DFT results

| Compound | Space group | System | Functional | Remark | Result |
|---|---|---|---|---|---|
| LiZrPdGa | P-43m | on the lattice of LiZrPdAl | HSE06 | - | DOS near E_F (about ±0.4 eV) 0.190 states/eV per atom |
| TaMg₂N₃ | C2/m, No. 12 | point defect Mo(Ta), 1 out of 6 | DD-RSH-CAM | doubtful | calculated width of the largest electronic gap close to E_F 1.366 eV |
| Ag₂N₄H₁₂SO₄ | P4̄2₁c, No. 114 | - | r2SCAN+rVV10 and r2SCAN | - | electron Fröhlich coupling constant 3.73; binding energy of the electron polaron 127 meV; electron polaron effective mass 2.0 m₀; Fröhlich α (holes) 6.32; average longitudinal optical (LO) phonon energy 32 meV |
| Zn₅Ni₆Ge | Cmmm, No. 65 | - | r2SCAN | - | intensity reflection coefficient at 450 nm 40 %; intensity reflection coefficient at 550 nm 51 %; intensity reflection coefficient at 633 nm 56 %; intensity reflection coefficient at 650 nm 58 % |
| Na₅At₄Cl | I4/mmm, No. 139 | - | HSE06 | - | calculated electronic band gap 3.55 eV |
| HgCd₃MgS₅ | R3m, No. 160 | - | PET-OMat-S+D3(BJ) (machine-learned potential) | - | cell volume per atom 24.7 Å3/atom |
| RhLaS | P6̄m2, No. 187 | - | r2SCAN | - | La-5d N(E_F) per eV per La atom 0.095; La-4f N(E_F) per eV per La atom 0.029; Rh-4d N(E_F) per eV per Rh atom 0.067; S-3p N(E_F) per eV per S atom 0.052 |
| Sr4AgZn3 | Pmm2 | - | r2SCAN | - | intensity reflection coefficient at 450 nm 55 %; intensity reflection coefficient at 550 nm 67 %; intensity reflection coefficient at 633 nm 68 %; intensity reflection coefficient at 650 nm 70 % |